Compound, Space group, Functional, Remark, Result
1T-platinum disulfide, P-3m1, HSE06+D3(BJ), -, cell volume (3 atoms) 50.74 Å³; volume per atom 16.91 Å³
monoclinic tin dioxide (SnO2), C2/m, MACE-MPA-0 (machine-learned potential), -, unit cell volume 238.8 Å³; number of formula units Z 6
AlCrO2(OH)2, Pm, r2SCAN+U, -, unit cell volume (8 atoms) 59.44 Å³
NbVI6, P-31m, rev-vdW-DF2, -, cell volume 277.2 Å³; number of atoms in the cell 8; volume per atom 34.66 Å³
monoclinic Pt4GeSi3, Cm, DFT-PBEsol, -, unit cell volume 488.6 Å³; number of formula units Z 4
orthorhombic titanium(III) sulfide (Ti2S3), Cmc2_1, r2SCAN+rVV10, -, conventional cell volume 695.2 Å³; number of formula units Z 8
orthorhombic Ga3BP3Sb, Amm2, PET-OMat-S (machine-learned potential), -, cell volume (Z = 2) 324.3 Å³
WMo2N3, P-6m2, PET-OMat-S (machine-learned potential), -, unit cell volume 61.45 Å³; number of formula units Z 1
KO3Cl phase II, R3m, DFT-r2SCAN, -, volume of the conventional unit cell (hexagonal axes) 238.7 Å³; number of formula units Z 3
cubic Ba2HfMnO6 (barium hafnium manganese oxide), Fm-3m, r2SCAN+rVV10, not the ground state, unit cell volume 516.9 Å³; number of atoms in the cell 40
orthorhombic PtAuB2 (platinum gold boride), F222, DFT (LDA), -, unit cell volume 217.5 Å³; number of atoms in the cell 16
CaCd2SSe2, Imm2, DFT-HSE06, -, unit cell volume 356.8 Å³; number of formula units Z 2
tetragonal RbAuZnSb2 (rubidium gold zinc antimonide), P4_2/mmc, r2SCAN+rVV10, -, volume of the unit cell (10 atoms) 281.4 Å³
MAX-phase Ta2GaC, -, DFT-r2SCAN, -, unit cell volume 113.3 Å³; number of formula units Z 2
Zn4S2SeTe, P3m1, DFT-r2SCAN, -, unit-cell volume 180.0 Å³; number of formula units Z 1
rhombohedral nickel stannate (NiSnO3), R-3, CHGNet 0.3.0 (machine-learned potential), -, cell volume (hexagonal axes) 344.1 Å³; number of atoms in the cell 30; volume per atom 11.47 Å³
V2Se, P4/nmm, vdW-DF3-opt1, -, cell volume V (Z = 2) 93.10 Å³
monoclinic CuNi2CrO6 (copper nickel chromium oxide), P2_1/m, r2SCAN+U, -, unit cell volume (Z = 8) 841.6 Å³
orthorhombic La2Ni2As (lanthanum nickel arsenide), Cmcm, r2SCAN+rVV10, -, volume of the unit cell 432.4 Å³; number of atoms in the cell 20
CdMgSSe, P3m1, DFT (LDA), -, unit-cell volume 200.9 Å³; number of formula units Z 2; volume per atom 25.11 Å³
MnS, Fm-3m, CHGNet 0.3.0 (machine-learned potential), not the ground state, cell volume V 136.4 Å³; number of formula units Z 4
tetragonal Ta-W-Rh compound TaW5Rh2, P-4m2, DFT-r2SCAN, -, cell volume (Z = 1) 125.4 Å³
cubic Co-Au compound Co3Au, Pm-3m, PET-OMat-S (machine-learned potential), -, unit cell volume (Z = 1) 50.64 Å³
rhombohedral AgGeP, R3m, DFT-HSE06, -, volume of the conventional unit cell (hexagonal axes) 201.7 Å³; number of formula units Z 3; volume per atom 22.41 Å³